Simulation summary

Task: estimate the HSE06+D3 result for B2BrI5 [Pm].
Answer: volume of the unit cell 341.3 Å³ and number of formula units Z 1

Task: estimate the r²SCAN result for Na2La4Cd2O9 [R-3m, No. 166].
Answer: volume of the conventional unit cell (hexagonal axes, Z = 3) 803.2 Å³

Q: What does PBEsol give for TlAlPAs [I4_1md, No. 109]?
A: The cell volume is 324.8 Å³ and the number of formula units Z is 4.

Q: What does vdW-DF3-opt2 give for zirconium molybdate [C2/m, No. 12]?
A: The volume of the unit cell (22 atoms) is 325.6 Å³.

Q: What does r²SCAN0 give for cesium tetrafluoroborate [I4_1/amd, No. 141]?
A: The volume of the unit cell (24 atoms) is 405.4 Å³.

Task: estimate the PBE result for Co2Cu2InGa [P-6m2, No. 187].
Answer: unit cell volume (6 atoms) 81.09 Å³

Task: estimate the r²SCAN result for Ag2HfIrO5 [P21].
Answer: volume of the conventional unit cell 922.3 Å³ and number of atoms in the cell 72

Task: estimate the r²SCAN result for La2Ni2I [C2/m, No. 12].
Answer: unit cell volume (10 atoms) 264.7 Å³

Q: What does MACE-MPA-0 (machine-learned potential) give for ScCu2GaO4 [P-3m1, No. 164]?
A: The unit cell volume (Z = 1) is 99.35 Å³.

Q: What does MACE-MPA-0 (machine-learned potential) give for LuAl5 [P6/mmm, No. 191]?
A: The cell volume is 113.5 Å³ and the number of formula units Z is 1.

Q: What does r²SCAN give for Mg9In2N8 [C2]?
A: The unit cell volume (Z = 4) is 1021 Å³.

Task: estimate the PBEsol result for Co10Ni3Pt3 [Imm2].
Answer: unit cell volume (Z = 2) 364.7 Å³

Q: What does r²SCAN give for Rb2CaHf11N16 [P2/m]?
A: The unit cell volume is 418.5 Å³ and the number of formula units Z is 1.

Task: estimate the r²SCAN result for rocksalt hafnium carbide [Fm-3m, No. 225].
Answer: conventional cell volume 99.50 Å³ and number of atoms in the cell 8

Q: What does r²SCAN give for Ag2InGe [P2_1/m, No. 11]?
A: The unit cell volume is 1630 Å³ and the number of formula units Z is 20.

Q: What does r²SCAN give for Y2PtGe [P2_1/m, No. 11]?
A: The unit cell volume (8 atoms) is 182.8 Å³.

Task: estimate the PBE result for CrMnB2 [Pmc2_1, No. 26].
Answer: volume of the conventional unit cell 66.96 Å³ and number of atoms in the cell 8

Q: What does r²SCAN+rVV10 give for Ba4Bi6Se13 [P2_1/m, No. 11]?
A: The unit cell volume is 1414 Å³, the number of formula units Z is 2 and the volume per atom is 30.75 Å³.

Task: estimate the PBEsol result for CdZnSeTe [R3m, No. 160].
Answer: unit cell volume (hexagonal axes) 270.3 Å³ and number of atoms in the cell 12

Task: estimate the r²SCAN result for SrFe4As12 [Im-3, No. 204].
Answer: unit-cell volume 580.7 Å³, number of formula units Z 2 and volume per atom 17.08 Å³

Task: estimate the PBE result for AgCd2InSe4 [Cm].
Answer: cell volume V 470.8 Å³, number of atoms in the cell 16 and volume per atom 29.43 Å³

Q: What does PBEsol give for Co5InRhNi [Pm, No. 6]?
A: The conventional cell volume is 194.3 Å³ and the number of atoms in the cell is 16.

Task: estimate the PBEsol result for strontium carbonate [C2/m, No. 12].
Answer: volume of the conventional unit cell 266.7 Å³ and number of atoms in the cell 20

Q: What does r²SCAN+rVV10 give for Rb4Co2S5 [P-1, No. 2]?
A: The volume of the conventional unit cell (Z = 2) is 604.1 Å³.

Q: What does CHGNet 0.3.0 (machine-learned potential) give for lithium borocarbide [P6_3/mmc, No. 194]?
A: The unit cell volume (Z = 2) is 46.50 Å³.

Q: What does PBEsol give for CsLiTeCl6 [P312, No. 149]?
A: The unit-cell volume is 292.9 Å³ and the number of formula units Z is 1.

Task: estimate the r²SCAN result for Pd6AuBi [Fm-3m].
Answer: volume of the unit cell (32 atoms) 521.3 Å³

Q: What does HSE06 give for K3CuS2 [R-3c, No. 167]?
A: The unit cell volume (hexagonal axes) is 1113 Å³ and the number of atoms in the cell is 36.

Q: What does LDA give for Pb2HgSe3 [P-3m1, No. 164]?
A: The conventional cell volume (Z = 1) is 152.3 Å³.

Task: estimate the r²SCAN result for AgGaSe2 [P-4m2].
Answer: unit cell volume 99.25 Å³ and number of atoms in the cell 4

Task: estimate the r²SCAN+D3(BJ) result for Ge3S3SeTe2 [P31m, No. 157].
Answer: unit cell volume 208.9 Å³ and number of atoms in the cell 9

Task: estimate the r²SCAN+rVV10 result for ScAg3Sb2 [P4mm, No. 99].
Answer: unit cell volume (Z = 13) 1700 Å³ and volume per atom 21.80 Å³